Calculated properties

Na2LiAlH6 (Fm-3m) by r2SCAN -> volume of the unit cell (40 atoms) 387.6 Å³, volume per atom 9.690 Å³
BaAl2H8 (R-3m) by r2SCAN -> cell volume V (hexagonal axes, 33 atoms) 434.9 Å³, volume per atom 13.18 Å³
Ru6Al5Si (Cmmm) by SevenNet-l3i5 (machine-learned potential) -> volume of the conventional unit cell (24 atoms) 321.4 Å³
Ti6AuSb (Pm-3) by r2SCAN -> volume of the conventional unit cell 135.9 Å³, number of formula units Z 1
Mg4ZnCdS6 (C2/m) by PBEsol -> volume of the unit cell (Z = 2) 421.3 Å³, volume per atom 17.55 Å³
Zr2TiCu (P4/mmm) by HSE06 -> cell volume V (4 atoms) 75.38 Å³, volume per atom 18.84 Å³
PdAl2 (Fm-3m) by PBEsol -> volume of the unit cell 204.3 Å³, number of atoms in the cell 12, volume per atom 17.03 Å³
ordered Si2.5Ge0.5N4 (Pm) by MACE-MPA-0 (machine-learned potential) -> cell volume V (14 atoms) 152.7 Å³
Pt3Zn5Sn2 (P63/mmc) by r2SCAN -> cell volume V 357.6 Å³, number of atoms in the cell 20, volume per atom 17.88 Å³
PtAgAu3 (C2/c) by r2SCAN -> unit cell volume (20 atoms) 339.0 Å³
Sc8In (I4/mmm) by r2SCAN -> unit-cell volume (Z = 2) 437.3 Å³, volume per atom 24.30 Å³
Ir8Zn7B2 (I4/mmm) by r2SCAN -> unit cell volume 442.7 Å³, number of atoms in the cell 34
Pt3Zn (P2/m) by r2SCAN -> unit cell volume 177.5 Å³, number of formula units Z 3
BaSrPb2Sb2O (Imm2) by HSE06 -> cell volume V (Z = 2) 428.3 Å³
Cs2CaZnCl6 (Fm-3m) by r2SCAN+rVV10 -> unit cell volume 1099 Å³, number of atoms in the cell 40
TiW2Mn4B4 (I4/mmm) by r2SCAN -> cell volume 228.1 Å³, number of atoms in the cell 22
L12-ordered Mn3Ir by revPBE+D3 -> unit cell volume 48.40 Å³, number of atoms in the cell 4
La3ScN (Pm-3m) by PBEsol -> volume of the conventional unit cell (5 atoms) 132.1 Å³
MgMnIn4S8 (R3m) by r2SCAN -> conventional cell volume (hexagonal axes, 42 atoms) 939.5 Å³
SbVTe4 (Pmn21) by PBEsol -> unit-cell volume 319.6 Å³, number of formula units Z 2
Sb2Se3 (Pnma) by HSE06+D3 -> cell volume V (20 atoms) 513.0 Å³
Au2RuSe3 (Pm) by r2SCAN+rVV10 -> unit cell volume (78 atoms) 1632 Å³, volume per atom 20.92 Å³
cubic antiperovskite K3OI by PBEsol -> volume of the conventional unit cell 146.2 Å³, number of atoms in the cell 5
TiAl4C4 (P-3m1) by r2SCAN -> unit cell volume 199.8 Å³, number of atoms in the cell 18
TaNi2In (Fm-3m) by PET-OMat-S (machine-learned potential) -> volume of the conventional unit cell (16 atoms) 235.3 Å³
Rb2Mo(O2)4 (P21/c) by r2SCAN -> unit-cell volume (44 atoms) 709.3 Å³
InAlN2 (Pmmn) by PBEsol -> unit-cell volume 83.97 Å³, number of atoms in the cell 8, volume per atom 10.50 Å³
GeSi (R-3m) by r2SCAN -> unit cell volume (hexagonal axes) 514.8 Å³, number of atoms in the cell 24, volume per atom 21.45 Å³
TeSO6 (P-1) by r2SCAN+U+rVV10 -> conventional cell volume (16 atoms) 201.4 Å³
C2H6N4S (C2/c) by r2SCAN+rVV10 -> volume of the conventional unit cell (104 atoms) 962.0 Å³
MnPSe3 (R-3) by LDA (remark: not the ground state) -> unit cell volume (hexagonal axes) 636.8 Å³, number of atoms in the cell 30, volume per atom 21.23 Å³
ordered Sc0.25Al0.75N (P3m1) by PBEsol -> cell volume (16 atoms) 181.7 Å³